DFT results

Q: What does PET-OMat-S (machine-learned potential) give for RbN<sub>3</sub> in No. 123?
A: The formation enthalpy is -0.22 eV/atom.
Measurements on RbN3 (I4/mcm) find a formation enthalpy of -0.29 kJ/mol.

Q: What does DFT-r2SCAN give for Ti10CoSb5 in I422?
A: The formation enthalpy is -0.55 eV/atom.

Q: What does DFT-r2SCAN give for LaCu<sub>5</sub>Si in No. 62?
A: The formation enthalpy is -0.17 eV/atom.

Q: What does DFT-r2SCAN give for Pd13Tl3 in Pmm2?
A: The formation enthalpy is -0.15 eV/atom.

Q: What does DFT-r2SCAN give for Mn<sub>3</sub>Ta<sub>2</sub>Se<sub>8</sub> in No. 55?
A: The formation enthalpy is -0.82 eV/atom.

Task: estimate the PBE+D3 result for B-type Sm<sub>2</sub>O<sub>3</sub>.
Answer: formation enthalpy -3.47 eV/atom
Experiment gives it a formation enthalpy of -1823 kJ/mol, or -3.779 eV/atom (monoclinic, 298 K).

Task: estimate the r2SCAN+rVV10 result for BaPbHf<sub>2</sub>O<sub>6</sub> in No. 8.
Answer: formation enthalpy -3.16 eV/atom

Q: What does DFT-r2SCAN give for Co<sub>5</sub>Se<sub>8</sub> in No. 216?
A: The formation enthalpy is -0.32 eV/atom.

Q: What does DFT (LDA) give for Mg2Pb2P3As in C2?
A: The formation enthalpy is -0.06 eV/atom.

Task: estimate the DFT-HSE06 result for WAgGa<sub>2</sub> in No. 123.
Answer: formation enthalpy 0.24 eV/atom

Q: What does DFT-HSE06 give for W<sub>5</sub>Mo<sub>4</sub> in No. 12 (remark: doubtful: it includes the strain energy of another functional's geometry)?
A: The formation enthalpy is 0.00 eV/atom.

Q: What does r2SCAN+rVV10 give for trigonal Sn₂Zn₂TeSSe₂ in P3m1?
A: The formation enthalpy is -0.43 eV/atom.

Task: estimate the DFT-r2SCAN result for MnSnSb2O8 in Cmmm.
Answer: formation enthalpy -1.71 eV/atom

Q: What does DFT-r2SCAN give for rhombohedral CdSO₃ in R3̄?
A: The formation enthalpy is -1.35 eV/atom.

Task: estimate the DFT (LDA) result for Sn<sub>5</sub>Se<sub>5</sub>S in No. 8.
Answer: formation enthalpy -0.45 eV/atom

Task: estimate the RPA@PBEsol result for Mn<sub>3</sub>Co in No. 221 (remark: doubtful: it includes the strain energy of another functional's geometry).
Answer: formation enthalpy 0.07 eV/atom

Task: estimate the r2SCAN+D3(BJ)-ATM result for SrCaV<sub>2</sub>O<sub>7</sub> in No. 5.
Answer: formation enthalpy -3.02 eV/atom

Q: What does DFT-r2SCAN give for Ti<sub>2</sub>CTe in No. 194?
A: The formation enthalpy is -0.84 eV/atom.

Q: What does r2SCAN+rVV10 give for Ru<sub>2</sub>InSb<sub>5</sub> in No. 12?
A: The formation enthalpy is -0.02 eV/atom.

Task: estimate the DFT-r2SCAN result for BaZnGa in No. 12.
Answer: formation enthalpy -0.39 eV/atom

Q: What does DFT-r2SCAN give for ordoñezite (ZnSb<sub>2</sub>O<sub>6</sub>)?
A: The formation enthalpy is -1.61 eV/atom.

Task: estimate the PET-OMat-S (machine-learned potential) result for TiNb<sub>5</sub>B<sub>3</sub> in No. 146.
Answer: formation enthalpy -0.30 eV/atom

Q: What does r2SCAN+U give for Cu<sub>3</sub>Al<sub>4</sub>O<sub>8</sub> in No. 2?
A: The formation enthalpy is -2.46 eV/atom.

Task: estimate the r2SCAN+rVV10 result for C12H18FeO6Sn in P-1.
Answer: formation enthalpy -0.41 eV/atom